Within r2SCAN, LaYAu4 in P4/mmm, no. 123 is found to have a volume of the conventional unit cell (6 atoms) of 134.2 Å³.
Within PBE+D3(BJ), Sn2S3Se in P3m1 is found to have a unit cell volume of 140.3 Å³, a number of formula units Z of 1 and a volume per atom of 23.38 Å³.
Within r2SCAN, ZrTiAl2 in P4/mmm is found to have a conventional cell volume of 70.74 Å³, a number of formula units Z of 1 and a volume per atom of 17.68 Å³.
GeSbTe3 in R3m, no. 160 was studied in optB88-vdW, where its cell volume (hexagonal axes) equals 467.6 Å³ and its number of atoms in the cell equals 15.
MgZn2BN3 in P63mc, no. 186 was studied in r2SCAN+rVV10, where its cell volume (Z = 2) equals 164.5 Å³.
Within r2SCAN, BiTi8O7 in Cmmm is found to have a volume of the unit cell (32 atoms) of 397.1 Å³.
Within SevenNet-l3i5+D3(BJ) (machine-learned potential), Cs2SnCl2I4 in I4/mmm, no. 139 is found to have a unit-cell volume (Z = 2) of 715.8 Å³.
Within PBEsol, Co4P4Se3S in R3 is found to have a cell volume (hexagonal axes) of 493.6 Å³ and a number of atoms in the cell of 36.
Ge2N2O in Cmc21 was studied in PBEsol, where its unit-cell volume (20 atoms) equals 277.0 Å³ and its volume per atom equals 13.85 Å³.
Within r2SCAN+SOC, Ta4AlGe in I422, no. 97 is found to have a unit cell volume (Z = 2) of 202.0 Å³.
Within HSE06, YHf2Al6 in P6/mmm, no. 191 is found to have a unit cell volume (Z = 1) of 166.3 Å³ and a volume per atom of 18.47 Å³.
InPbSi in P63/mmc, no. 194 was studied in PBE, where its volume of the conventional unit cell (6 atoms) equals 151.9 Å³.
Within PBEsol, Ga2SbP in Pmc21, no. 26 is found to have a volume of the unit cell of 191.8 Å³, a number of formula units Z of 2 and a volume per atom of 23.97 Å³.
Within r2SCAN, PtAu2MoO6 in Pbca is found to have a cell volume V (Z = 8) of 1047 Å³ and a volume per atom of 13.09 Å³.
Within r2SCAN+rVV10, monoclinic VTe2 in C2/m, no. 12 is found to have a unit cell volume (18 atoms) of 466.7 Å³.
Within MACE-MPA-0 (machine-learned potential), NiVTe4 in P21/m, no. 11 is found to have a unit cell volume of 310.0 Å³, a number of formula units Z of 2 and a volume per atom of 25.83 Å³.